Formula, Symmetry, Theory, Conduction-band effective mass [m₀]
BeMg3Te4, P-4m2, EV93, 0.35